DFT results

- hexagonal PbCdSSe (space group #186): DFT (LDA) unit-cell volume (8 atoms) 216.8 Å³
- Cu21Ag19 (space group P1): DFT (r2SCAN) unit-cell volume 573.2 Å³, number of formula units Z 1
- CoAuSe2 (space group P21/m): DFT (r2SCAN) unit-cell volume 157.8 Å³, number of formula units Z 2, volume per atom 19.72 Å³
- Li2TiTeO6 (space group Pnn2): hybrid DFT (HSE06) unit-cell volume 208.0 Å³, number of formula units Z 2, volume per atom 10.40 Å³
- Bi2FeAlO6 (space group R3): SevenNet-l3i5 (machine-learned potential) unit-cell volume (hexagonal axes, 30 atoms) 363.5 Å³
- trigonal InGa3P3Sb (space group #156): optPBE-vdW unit-cell volume (8 atoms) 198.0 Å³
- magnesiochromite (MgCr2O4): rVV10 unit-cell volume 595.3 Å³, number of formula units Z 8
- Ge2SnSiO8 (space group P1): MACE-MPA-0 (machine-learned potential) unit-cell volume (12 atoms) 217.1 Å³
- Tl2SeI4 (space group I4/mmm): PET-MAD-S 1.6 (machine-learned potential) unit-cell volume 589.1 Å³, number of formula units Z 2, volume per atom 42.08 Å³
- tetragonal KGaGeO4 (space group #82): PBEsol+D3(BJ) unit-cell volume (14 atoms) 213.1 Å³, volume per atom 15.22 Å³
- V3Si2O8 (space group P21/c): hybrid DFT (HSE06) unit-cell volume (Z = 2) 283.7 Å³, volume per atom 10.91 Å³
- trigonal PbRe2O6 (space group #162): HSE12s unit-cell volume (9 atoms) 126.2 Å³, volume per atom 14.02 Å³
- tetragonal Ce2EuS2F4 (space group #139): DFT (r2SCAN) unit-cell volume 318.2 Å³, number of formula units Z 2, volume per atom 17.68 Å³
- triclinic Cr3W3Os2S8 (space group #1): hybrid DFT (HSE06) unit-cell volume (Z = 1) 242.3 Å³
- orthorhombic RuRhNiAg (space group #35): DFT (PBEsol) unit-cell volume (Z = 2) 109.7 Å³
- cubic CdGa6GeAs8 (space group #216): r2SCAN+rVV10 unit-cell volume 1492 Å³, number of formula units Z 4
- orthorhombic VRu2IrO8 (space group #35): DFT (LDA) unit-cell volume (Z = 2) 240.6 Å³, volume per atom 10.03 Å³
- hexagonal Ca2Mg2NiAs3 (space group #194): DFT (r2SCAN) unit-cell volume 345.0 Å³, number of atoms in the cell 16, volume per atom 21.56 Å³
- monoclinic NaBaMnF6 (space group #9): PBE+U unit-cell volume (36 atoms) 612.7 Å³
- orthorhombic AgCuSn2 (space group #58): SevenNet-0 (machine-learned potential) (remark: doubtful: it relaxed to a cell whose proportions differ from the given one's by over 8%) unit-cell volume (Z = 2) 173.4 Å³
- orthorhombic ZnTeO3 (space group #62): DFT (r2SCAN) unit-cell volume (Z = 4) 277.8 Å³
- hexagonal Hf5Ge3 (space group #193): DFT (r2SCAN) unit-cell volume 301.8 Å³, number of formula units Z 2
- trigonal BaHgO2 (space group #152): DFT (PBE) unit-cell volume 255.2 Å³, number of formula units Z 3, volume per atom 21.27 Å³
- tetragonal Hf3Te2 (space group #139): r2SCAN+rVV10 unit-cell volume (10 atoms) 247.6 Å³
- CsK2VSe4 (space group I-42m): r2SCAN+rVV10 unit-cell volume 577.4 Å³, number of atoms in the cell 16
- tetragonal Pt6InAl (space group #123): HISS+SOC unit-cell volume 121.2 Å³, number of atoms in the cell 8
- FeNi6Ag (space group P4/mmm): DFT (r2SCAN) unit-cell volume (8 atoms) 91.84 Å³
- NaGaBr2Cl2 (space group Fmm2): r2SCAN+rVV10 unit-cell volume 690.2 Å³, number of atoms in the cell 24, volume per atom 28.76 Å³
- FrAgSnCl2F4 (space group C2): r2SCAN+rVV10 unit-cell volume (Z = 2) 445.4 Å³
- tetragonal Pb2Ca2Sb2Se (space group #139): DFT (PBEsol) unit-cell volume 457.0 Å³, number of formula units Z 2
- monoclinic PdAu3In2 (space group #12): DFT (PBEsol) unit-cell volume (Z = 4) 435.9 Å³, volume per atom 18.16 Å³
- rhombohedral IrTeCl (space group #160): r2SCAN+D4 unit-cell volume (hexagonal axes) 218.6 Å³, number of atoms in the cell 9